At the DFT-r2SCAN level, Ti4PdBi (C2/m) shows a magnitude of e²qQ/h at the Bi site of 31.2 MHz and a maximum bismuth nuclear quadrupole resonance (NQR) frequency of 5.05 MHz.

At the r2SCAN+U+rVV10 level, NaCuNpCl6 (P-31c) shows a magnitude of e²qQ/h at the Cu site of 1.19 MHz, a maximum copper nuclear quadrupole resonance (NQR) frequency of 0.595 MHz, a Vzz(Cl) of -5.58 ×10²¹ V/m², a chlorine electric field gradient (EFG) asymmetry parameter of 0.31, a magnitude of e²qQ/h at the Cl site of 11.0 MHz and a maximum chlorine nuclear quadrupole resonance (NQR) frequency of 5.60 MHz.

At the r2SCAN+U level, Ac3Cu2RuO9 (C2/m) shows a magnitude of e²qQ/h at the Ru site of 51.5 MHz and a maximum ruthenium nuclear quadrupole resonance (NQR) frequency of 15.4 MHz.

At the DFT-r2SCAN level, SrLaMg2Rh (P4/mmm) shows a magnitude of e²qQ/h at the La site of 17.1 MHz, a maximum lanthanum nuclear quadrupole resonance (NQR) frequency of 3.65 MHz, a Vzz(Mg) of -3.21 ×10²¹ V/m², a magnesium electric field gradient (EFG) asymmetry parameter of 0.26, a magnitude of e²qQ/h at the Mg site of 15.4 MHz and a maximum magnesium nuclear quadrupole resonance (NQR) frequency of 4.57 MHz.

According to r2SCAN+rVV10, Sr3Th2ZrAs6 (C2/m) has a magnitude of e²qQ/h at the Zr site of 0.548 MHz and a maximum zirconium nuclear quadrupole resonance (NQR) frequency of 0.152 MHz.